Calculated properties

Q: What does HSE12 give for a slab cut parallel to the (101) plane of Bi$_2$PdLa (about 8 Å thick (on the ordered crystal's own axes), with Sb for the outermost Bi)?
A: The WF is 4.36 eV.

Q: What does r²SCAN give for the RuTa$_2$(001) surface (I4/mmm) (terminated by a half layer of Ru, with Ta beneath)?
A: The WF is 3.60 eV.

Task: estimate the r²SCAN result for the rhombohedral Ti$_2$CuS$_4$(01$\bar{1}$2) surface (S-terminated, with S and Cu beneath).
Answer: WF 4.86 eV

Task: estimate the r²SCAN result for the (001) surface of ScTi3 (Pmmn) (10.4 Å film).
Answer: WF 3.39 eV

Task: estimate the r²SCAN result for the Zn$_2$CuLa(001) surface (Cmcm) (Zn-terminated, with Zn beneath).
Answer: WF 4.31 eV

Q: What does r²SCAN give for the BeCu$_3$(102) surface (P4/mmm)?
A: The WF is 4.98 eV.

Task: estimate the r²SCAN result for the Co$_4$Mn$_3$Ge(101) surface (I4/mmm) (terminated by a half layer of Co, with Mn, Co, Mn, Co and Mn beneath).
Answer: WF 4.07 eV

Q: What does r²SCAN+rVV10 give for the (110) surface of TiMoN (I41md) (7.4 Å film)?
A: The WF is 3.57 eV.

Task: estimate the r²SCAN+rVV10 result for the (0001) surface of Ni3Au2In2 (R-3m) (20.0 Å film).
Answer: WF 4.66 eV

Task: estimate the r²SCAN result for the (10-10) surface of Hf5Al3N (P63/mcm) (ending in Al over Hf).
Answer: WF 4.64 eV

Q: What does r²SCAN give for the Pb$_2$Ti$_6$O(0001) surface (P$\bar{3}$m1) (O-terminated, with Pb beneath)?
A: The WF is 4.23 eV.

Q: What does PBEsol give for the Zn$_2$Pt$_3$Ti$_2$(0001) surface (R$\bar{3}$m) (6.6 Å film)?
A: The WF is 4.53 eV.

Task: estimate the r²SCAN result for the PtNiCa$_2$O$_6$(20$\bar{1}$) surface (C2/m) (terminated by a half layer of Ni, with 2 O beneath).
Answer: WF 4.55 eV

Task: estimate the PBEsol result for the In$_4$Au$_5$Co(010) surface (Cm) (6.6 Å film) (remark: doubtful).
Answer: WF 4.55 eV

Q: What does r²SCAN give for the (201) surface of Ba7Ir6O19 (C2/m) (ending in BaO over Ir)?
A: The WF is 3.53 eV.

Task: estimate the PBEsol result for the (100) surface of CaNbO3 (Pnma).
Answer: WF 2.92 eV

Q: What does r²SCAN give for the (10-11) surface of Zr5Ga3 (P63/mcm) (ending in Ga over Zr)?
A: The WF is 3.65 eV.

Q: What does r²SCAN give for the Y$_2$S(101) surface (P4/nmm)?
A: The WF is 3.36 eV.

Q: What does r²SCAN give for the Ga$_2$Ta$_5$N(103) surface (I4/mmm)?
A: The WF is 3.67 eV.

Q: What does PBEsol give for the Bi$_2$SbTe(10$\bar{1}$0) surface (R$\bar{3}$m) (5.3 Å film)?
A: The WF is 3.97 eV.

Q: What does r²SCAN give for the (0001) surface of LaScNi2Ga2 (P-3m1) (ending in La over NiGa)?
A: The WF is 3.05 eV.

Task: estimate the PBEsol result for the FeSi-type cobalt monosilicide(100) surface (no spin).
Answer: WF 4.63 eV
Experiment gives CoSi (P213) a work function of 4.87 eV (polycrystal).

Q: What does r²SCAN give for the (110) surface of Mg2RhZn (Cmcm) (ending in 2 Zn over Mg)?
A: The WF is 4.10 eV.

Task: estimate the r²SCAN result for the RhRu$_2$LaB$_2$(010) surface (Cmmm) (B-terminated, with 2 Ru beneath).
Answer: WF 5.43 eV